DFT results

r²SCAN+U run on Fe₂BiSbO₆ [Cmc2₁] finished: energy relative to competing phases = 61 meV per atom
r²SCAN+rVV10 run on cadmium aluminum bismuth telluride (CdAlBiTe) [R3m] (remark: with spin-orbit coupling) finished: energy relative to competing phases = 31 meV per atom
DFT (r2SCAN) run on BiNb5O15 [P-1] finished: energy relative to competing phases = 58 meV per atom
r²SCAN+rVV10 run on PrNi₂Bi₂ intermetallic [P4/nmm] (remark: with spin-orbit coupling) finished: energy relative to competing phases = 146 meV per atom
DFT (r2SCAN) run on MnFeSi2 [P21] finished: energy relative to competing phases = 33 meV per atom, cohesive energy = 4.61 eV per atom, N(E_F) = 0.46 per eV per atom
DFT (r2SCAN) run on AgHgF6 [P-1] (remark: with spin-orbit coupling) finished: energy relative to competing phases = 38 meV per atom
DFT (r2SCAN) run on AlB8 [C2/m] finished: energy relative to competing phases = 6 meV per atom, N(E_F) = 0.05 per eV per atom
DFT (r2SCAN) run on Ta4CoSi [Cmmm] finished: energy relative to competing phases = 39 meV per atom
DFT (r2SCAN) run on magnesium iridium technetium oxide (Mg₂IrTcO₆) [P2₁/c] finished: energy relative to competing phases = 87 meV per atom, N(E_F) = 0.20 per eV per atom
DFT (r2SCAN) run on titanium platinum carbide (Ti₇Pt₂C₆) [P-3m1] (remark: with spin-orbit coupling) finished: energy relative to competing phases = 54 meV per atom
DFT (r2SCAN) run on CoAlB₃O₈H [Fmm2] finished: energy relative to competing phases = 60 meV per atom, cohesive energy = 5.97 eV per atom
r²SCAN+rVV10 run on Bi2ZrSnS6 [P21/m] finished: energy relative to competing phases = 26 meV per atom, cohesive energy = 4.15 eV per atom